crystal, space group, theory, result
PdSb, P21/m, r2SCAN meta-GGA, mean atoms-in-molecules (AIM) charge on Pd -0.41 e; mean atoms-in-molecules (AIM) charge on Sb 0.41 e
LaPdPtGe2, P4/nmm, r2SCAN meta-GGA, mean atoms-in-molecules (AIM) charge on La 1.64 e; mean atoms-in-molecules (AIM) charge on Pd -0.62 e; mean atoms-in-molecules (AIM) charge on Pt -1.28 e; mean atoms-in-molecules (AIM) charge on Ge 0.13 e
Ba2AgSe3, Cmcm, r²SCAN+rVV10, mean atoms-in-molecules (AIM) charge on Ag 0.17 e; mean atoms-in-molecules (AIM) charge on Ba 1.44 e; mean atoms-in-molecules (AIM) charge on Se -1.02 e
Ta-Fe-Ir compound TaFe4Ir, F-43m, r2SCAN meta-GGA, mean atoms-in-molecules (AIM) charge on Ta 1.32 e; mean atoms-in-molecules (AIM) charge on Fe -0.03 e; mean atoms-in-molecules (AIM) charge on Ir -1.19 e
Na2LiAlAs2, Cmce, r2SCAN meta-GGA, mean atoms-in-molecules (AIM) charge on Na 0.83 e; mean atoms-in-molecules (AIM) charge on Li 0.86 e; mean atoms-in-molecules (AIM) charge on Al 1.95 e; mean atoms-in-molecules (AIM) charge on As -2.23 e
Y-Ag-Al compound Y2AgAl, Fm-3m, r2SCAN meta-GGA, mean atoms-in-molecules (AIM) charge on Y 1.53 e; mean atoms-in-molecules (AIM) charge on Ag -1.39 e; mean atoms-in-molecules (AIM) charge on Al -1.66 e
Li3Mn3VS8 (lithium manganese vanadium sulfide), R-3m, r2SCAN meta-GGA, mean atoms-in-molecules (AIM) charge on Li 0.90 e; mean atoms-in-molecules (AIM) charge on Mn 1.36 e; mean atoms-in-molecules (AIM) charge on V 1.60 e; mean atoms-in-molecules (AIM) charge on S -1.05 e
Pd8SnTe2 (palladium tin telluride), C2/m, r2SCAN meta-GGA, mean atoms-in-molecules (AIM) charge on Pd -0.18 e; mean atoms-in-molecules (AIM) charge on Sn 0.86 e; mean atoms-in-molecules (AIM) charge on Te 0.27 e
Ag3MnO4 (silver manganese oxide), C2/c, r²SCAN+U, mean atoms-in-molecules (AIM) charge on Ag 0.67 e; mean atoms-in-molecules (AIM) charge on Mn 1.94 e; mean atoms-in-molecules (AIM) charge on O -0.99 e
Ca-Pt-Au-Al compound CaPtAuAl2, P4/nmm, r2SCAN meta-GGA, mean atoms-in-molecules (AIM) charge on Ca 1.45 e; mean atoms-in-molecules (AIM) charge on Pt -3.26 e; mean atoms-in-molecules (AIM) charge on Au -1.73 e; mean atoms-in-molecules (AIM) charge on Al 1.77 e
Au5InSb2, P21/m, r2SCAN meta-GGA, mean atoms-in-molecules (AIM) charge on Au -0.31 e; mean atoms-in-molecules (AIM) charge on In 0.67 e; mean atoms-in-molecules (AIM) charge on Sb 0.44 e
Zr3GaCN, P-3m1, r2SCAN meta-GGA, mean atoms-in-molecules (AIM) charge on Zr 1.74 e; mean atoms-in-molecules (AIM) charge on Ga -1.13 e; mean atoms-in-molecules (AIM) charge on C -2.11 e; mean atoms-in-molecules (AIM) charge on N -1.97 e
Y-Cu-Au compound Y6Cu5Au, Cmmm, r2SCAN meta-GGA, mean atoms-in-molecules (AIM) charge on Y 1.55 e; mean atoms-in-molecules (AIM) charge on Cu -1.46 e; mean atoms-in-molecules (AIM) charge on Au -2.00 e
Ti2Nb3B6 (titanium niobium boride), Cmmm, r2SCAN meta-GGA, mean atoms-in-molecules (AIM) charge on Ti 1.37 e; mean atoms-in-molecules (AIM) charge on Nb 1.12 e; mean atoms-in-molecules (AIM) charge on B -1.02 e
Mg3Pd, P63/mmc, r2SCAN meta-GGA, mean atoms-in-molecules (AIM) charge on Mg 1.41 e; mean atoms-in-molecules (AIM) charge on Pd -4.23 e
CrV3(PO4)6, R3, r²SCAN+U, mean atoms-in-molecules (AIM) charge on Cr 2.06 e; mean atoms-in-molecules (AIM) charge on V 2.51 e; mean atoms-in-molecules (AIM) charge on P 3.91 e; mean atoms-in-molecules (AIM) charge on O -1.38 e
MnInCrS4 (manganese indium chromium sulfide), Imma, r2SCAN meta-GGA, mean atoms-in-molecules (AIM) charge on Mn 1.25 e; mean atoms-in-molecules (AIM) charge on In 1.46 e; mean atoms-in-molecules (AIM) charge on Cr 1.44 e; mean atoms-in-molecules (AIM) charge on S -1.04 e
Ti2PdGe2 (titanium palladium germanide), C2/m, r2SCAN meta-GGA, mean atoms-in-molecules (AIM) charge on Ti 1.33 e; mean atoms-in-molecules (AIM) charge on Pd -0.89 e; mean atoms-in-molecules (AIM) charge on Ge -0.88 e
Ni2BiS (nickel bismuth sulfide), I-42d, r2SCAN meta-GGA, mean atoms-in-molecules (AIM) charge on Ni 0.12 e; mean atoms-in-molecules (AIM) charge on Bi 0.47 e; mean atoms-in-molecules (AIM) charge on S -0.71 e
C5H16ClN2O4PPd, P-1, r²SCAN+rVV10, mean atoms-in-molecules (AIM) charge on Cl -0.60 e
C17H15BrO3S, P-1, r²SCAN+rVV10, mean atoms-in-molecules (AIM) charge on C 0.02 e; mean atoms-in-molecules (AIM) charge on H 0.06 e; mean atoms-in-molecules (AIM) charge on O -1.30 e; mean atoms-in-molecules (AIM) charge on S 2.70 e; mean atoms-in-molecules (AIM) charge on Br -0.11 e
Ca-Ag-Au compound CaAg2Au, Cmcm, r2SCAN meta-GGA, mean atoms-in-molecules (AIM) charge on Ca 1.44 e; mean atoms-in-molecules (AIM) charge on Ag -0.32 e; mean atoms-in-molecules (AIM) charge on Au -0.81 e
TaAlGe, C2/c, r2SCAN meta-GGA, mean atoms-in-molecules (AIM) charge on Ta 0.28 e; mean atoms-in-molecules (AIM) charge on Al 0.47 e; mean atoms-in-molecules (AIM) charge on Ge -0.75 e
Ba-Pd-Bi compound BaPdBi2, Cmmm, r²SCAN+rVV10, mean atoms-in-molecules (AIM) charge on Ba 1.24 e; mean atoms-in-molecules (AIM) charge on Pd -0.65 e; mean atoms-in-molecules (AIM) charge on Bi -0.30 e
Pd-Au-Zn compound Pd4Au3Zn, I4/mmm, r2SCAN meta-GGA, mean atoms-in-molecules (AIM) charge on Pd -0.04 e; mean atoms-in-molecules (AIM) charge on Au -0.16 e; mean atoms-in-molecules (AIM) charge on Zn 0.62 e
K2CePa2Se6 (potassium cerium protactinium selenide), C2/m, r²SCAN+rVV10, mean atoms-in-molecules (AIM) charge on K 0.81 e; mean atoms-in-molecules (AIM) charge on Ce 1.78 e; mean atoms-in-molecules (AIM) charge on Pa 2.02 e; mean atoms-in-molecules (AIM) charge on Se -1.24 e
SrI2 (strontium iodide), Pnma, r²SCAN+rVV10, mean atoms-in-molecules (AIM) charge on Sr 1.56 e; mean atoms-in-molecules (AIM) charge on I -0.78 e
Fe-Pt compound FePt4, R-3m, r2SCAN meta-GGA, mean atoms-in-molecules (AIM) charge on Fe 0.72 e; mean atoms-in-molecules (AIM) charge on Pt -0.18 e
Ba4GeP4, P-43n, r²SCAN+rVV10, mean atoms-in-molecules (AIM) charge on Ba 1.35 e; mean atoms-in-molecules (AIM) charge on Ge 0.51 e; mean atoms-in-molecules (AIM) charge on P -1.47 e
Y5Cu2Au3Al15, I4mm, r2SCAN meta-GGA, mean atoms-in-molecules (AIM) charge on Y 1.65 e; mean atoms-in-molecules (AIM) charge on Cu -2.62 e; mean atoms-in-molecules (AIM) charge on Au -3.29 e; mean atoms-in-molecules (AIM) charge on Al 0.46 e
Rh5Sn2Ge (rhodium tin germanide), Pbam, r2SCAN meta-GGA, mean atoms-in-molecules (AIM) charge on Rh -0.44 e; mean atoms-in-molecules (AIM) charge on Sn 0.86 e; mean atoms-in-molecules (AIM) charge on Ge 0.48 e
Mg-Cu-Zn compound Mg2CuZn3, P63/mmc, r2SCAN meta-GGA, mean atoms-in-molecules (AIM) charge on Mg 1.56 e; mean atoms-in-molecules (AIM) charge on Cu -1.02 e; mean atoms-in-molecules (AIM) charge on Zn -0.70 e